First-principles data

[r²SCAN with spin–orbit coupling] PrAlH6 (R-3m, no. 166), holes: Seebeck coefficient at 900 K (doping 1e+18 per cm³) = 759 μV/K, Seebeck coefficient at 900 K (doping 1e+19 per cm³) = 561 μV/K, Seebeck coefficient at 900 K (doping 1e+20 per cm³) = 365 μV/K, Seebeck coefficient at 900 K (doping 1e+21 per cm³) = 189 μV/K
[HSE06 with spin–orbit coupling] KBa4Sb3O (I4/mcm, no. 140), holes: Seebeck coefficient at 900 K (doping 1e+18 per cm³) = 734 μV/K, Seebeck coefficient at 900 K (doping 1e+19 per cm³) = 550 μV/K, Seebeck coefficient at 900 K (doping 1e+20 per cm³) = 351 μV/K, Seebeck coefficient at 900 K (doping 1e+21 per cm³) = 144 μV/K
[r²SCAN with spin–orbit coupling] CaMgNiH4 (P2_13, no. 198), holes: Seebeck coefficient at 900 K (doping 1e+18 per cm³) = 839 μV/K, Seebeck coefficient at 900 K (doping 1e+19 per cm³) = 640 μV/K, Seebeck coefficient at 900 K (doping 1e+20 per cm³) = 442 μV/K, Seebeck coefficient at 900 K (doping 1e+21 per cm³) = 244 μV/K
[HSE06 with spin–orbit coupling] LaInPO (R-3m, no. 166), holes: Seebeck coefficient at 900 K (doping 1e+18 per cm³) = 722 μV/K, Seebeck coefficient at 900 K (doping 1e+19 per cm³) = 524 μV/K, Seebeck coefficient at 900 K (doping 1e+20 per cm³) = 327 μV/K, Seebeck coefficient at 900 K (doping 1e+21 per cm³) = 142 μV/K
[HSE06 with spin–orbit coupling] K2ZnTe2 (Ibam, no. 72), electrons: Seebeck coefficient at 900 K (doping 1e+18 per cm³) = -656 μV/K, Seebeck coefficient at 900 K (doping 1e+19 per cm³) = -458 μV/K, Seebeck coefficient at 900 K (doping 1e+20 per cm³) = -266 μV/K, Seebeck coefficient at 900 K (doping 1e+21 per cm³) = -111 μV/K
[HSE06 with spin–orbit coupling] LaYCrN4 (P2_1/m, no. 11), holes: Seebeck coefficient at 900 K (doping 1e+18 per cm³) = 723 μV/K, Seebeck coefficient at 900 K (doping 1e+19 per cm³) = 524 μV/K, Seebeck coefficient at 900 K (doping 1e+20 per cm³) = 326 μV/K, Seebeck coefficient at 900 K (doping 1e+21 per cm³) = 132 μV/K
[r²SCAN with spin–orbit coupling] Sr2ZrGeO6 (Fm-3m, no. 225), holes: Seebeck coefficient at 900 K (doping 1e+18 per cm³) = 841 μV/K, Seebeck coefficient at 900 K (doping 1e+19 per cm³) = 643 μV/K, Seebeck coefficient at 900 K (doping 1e+20 per cm³) = 445 μV/K, Seebeck coefficient at 900 K (doping 1e+21 per cm³) = 247 μV/K
[r²SCAN with spin–orbit coupling] Pd3PtS4 (P42/m), holes (remark: The undoped crystal's own electrons and holes change the coefficient by 10 μV/K or more up to 10¹⁹ per cm³ at 300 K, up to 10²⁰ at 600 K and up to 10²⁰ at 900 K, and the second set's often at heavier doping and lower temperature too. Those values, of which some even have their sign reversed, hang on the gap, and on giving electrons and holes the same relaxation time. r2SCAN usually makes a gap too narrow. HSE06 gives these bands a gap of 0.76 eV): Seebeck coefficient at 900 K (doping 1e+18 per cm³) = -44 μV/K, Seebeck coefficient at 900 K (doping 1e+19 per cm³) = -36 μV/K, Seebeck coefficient at 900 K (doping 1e+20 per cm³) = 43 μV/K, Seebeck coefficient at 900 K (doping 1e+21 per cm³) = 111 μV/K
[r²SCAN+U with spin–orbit coupling] 2H-AgCoO2 (P6_3/mmc, no. 194), electrons: Seebeck coefficient at 900 K (doping 1e+18 per cm³) = -746 μV/K, Seebeck coefficient at 900 K (doping 1e+19 per cm³) = -548 μV/K, Seebeck coefficient at 900 K (doping 1e+20 per cm³) = -351 μV/K, Seebeck coefficient at 900 K (doping 1e+21 per cm³) = -167 μV/K
[r²SCAN with spin–orbit coupling] cinnabar (HgS), holes: Seebeck coefficient at 900 K (doping 1e+18 per cm³) = 761 μV/K, Seebeck coefficient at 900 K (doping 1e+19 per cm³) = 563 μV/K, Seebeck coefficient at 900 K (doping 1e+20 per cm³) = 365 μV/K, Seebeck coefficient at 900 K (doping 1e+21 per cm³) = 172 μV/K
[HSE06 with spin–orbit coupling] WTe2 (P-6m2, no. 187), electrons: Seebeck coefficient at 900 K (doping 1e+18 per cm³) = -582 μV/K, Seebeck coefficient at 900 K (doping 1e+19 per cm³) = -518 μV/K, Seebeck coefficient at 900 K (doping 1e+20 per cm³) = -324 μV/K, Seebeck coefficient at 900 K (doping 1e+21 per cm³) = -141 μV/K
[r²SCAN with spin–orbit coupling] Ba5Bi2OSe (P4/mmm, no. 123), electrons (remark: The undoped crystal's own electrons and holes change the coefficient by 10 μV/K or more up to 10¹⁸ per cm³ at 600 K and up to 10¹⁹ at 900 K, and the second set's often at heavier doping and lower temperature too. Those values, of which some even have their sign reversed, hang on the gap, and on giving electrons and holes the same relaxation time. r2SCAN usually makes a gap too narrow. HSE06 gives these bands a gap of 0.44 eV): Seebeck coefficient at 900 K (doping 1e+19 per cm³) = -184 μV/K, Seebeck coefficient at 900 K (doping 1e+20 per cm³) = -186 μV/K, Seebeck coefficient at 900 K (doping 1e+21 per cm³) = -111 μV/K
[r²SCAN with spin–orbit coupling] rutile (TiO2), holes: Seebeck coefficient at 900 K (doping 1e+18 per cm³) = 731 μV/K, Seebeck coefficient at 900 K (doping 1e+19 per cm³) = 533 μV/K, Seebeck coefficient at 900 K (doping 1e+20 per cm³) = 336 μV/K, Seebeck coefficient at 900 K (doping 1e+21 per cm³) = 153 μV/K
[r²SCAN with spin–orbit coupling] La2Ti2O7 pyrochlore, electrons: Seebeck coefficient at 900 K (doping 1e+18 per cm³) = -818 μV/K, Seebeck coefficient at 900 K (doping 1e+19 per cm³) = -620 μV/K, Seebeck coefficient at 900 K (doping 1e+20 per cm³) = -423 μV/K, Seebeck coefficient at 900 K (doping 1e+21 per cm³) = -238 μV/K
[r²SCAN with spin–orbit coupling] Sr6TiO8 (Fm-3m), electrons: Seebeck coefficient at 900 K (doping 1e+18 per cm³) = -808 μV/K, Seebeck coefficient at 900 K (doping 1e+19 per cm³) = -609 μV/K, Seebeck coefficient at 900 K (doping 1e+20 per cm³) = -411 μV/K, Seebeck coefficient at 900 K (doping 1e+21 per cm³) = -218 μV/K
[r²SCAN with spin–orbit coupling] BaSr3Ca2Mo2O12 (R3m, no. 160), holes: Seebeck coefficient at 900 K (doping 1e+18 per cm³) = 842 μV/K, Seebeck coefficient at 900 K (doping 1e+19 per cm³) = 643 μV/K, Seebeck coefficient at 900 K (doping 1e+20 per cm³) = 445 μV/K, Seebeck coefficient at 900 K (doping 1e+21 per cm³) = 247 μV/K